{"compound": "orthorhombic MgPd₄P₂", "space_group": "Cmmm, #65", "method": "r2SCAN", "occupation n_4d per Pd atom": 9.3, "EF-referenced center of mass of the occupied Pd 4d partial DOS [eV]": -3.50, "occupation n_3p per P atom": 3.6, "EF-referenced center of mass of the occupied P 3p partial DOS [eV]": -5.36}
{"compound": "rhombohedral Al₃CrO₆", "space_group": "R3, #146", "system": "(2-1-13) face", "method": "r2SCAN", "surface energy [J m-2]": 2.11}